DFT results

rev-vdW-DF2 gives β-PtI$_2$ in P2$_1$/c a volume of the conventional unit cell (Z = 4) of 383.2 Å³. r2SCAN+rVV10 gives tetragonal Ca(BF$_4$)$_2$ in I4/m a volume of the conventional unit cell (Z = 2) of 303.4 Å³. DFT-PBEsol gives hexagonal HfTaN$_2$ in P-6m2 a volume of the conventional unit cell (Z = 1) of 44.37 Å³. DFT-r2SCAN gives monoclinic RaN$_2$ in C2/c a volume of the conventional unit cell (Z = 4) of 242.1 Å³ and a volume per atom of 20.18 Å³. MACE-MPA-0 (machine-learned potential) gives orthorhombic Mn$_2$Ni$_2$N in Cmmm a volume of the conventional unit cell (Z = 2) of 109.8 Å³. r2SCAN+U gives monoclinic Mn$_2$FeO$_6$ in Pc a volume of the conventional unit cell (18 atoms) of 168.3 Å³. HSE06+D3 predicts that orthorhombic Sb$_2$Se$_3$ in Pnma has a volume of the conventional unit cell (20 atoms) of 513.0 Å³. SevenNet-0 (machine-learned potential) predicts that tetragonal W$_8$CoNiSi$_2$ in P422 has a volume of the conventional unit cell (Z = 1) of 174.0 Å³ and a volume per atom of 14.50 Å³.